Crystal	Theory	Remark	Formation energy [eV/atom]
glassy Si₂₃.₉Sc₈.₁La₃.₂O₆₄.₈	r²SCAN	a learned potential made the glass	-3.143
glassy arsenic-tellurium-sulfur (40 at.% As, 48.6 at.% Te and 11.4 at.% S)	r²SCAN+D3	a learned potential made the glass	0.079
glassy Si₃₁.₆Al₂O₆₆.₃	r²SCAN	a learned potential made the glass	-2.919
amorphous Si63La37 oxide	r²SCAN	a learned potential made the glass	-3.225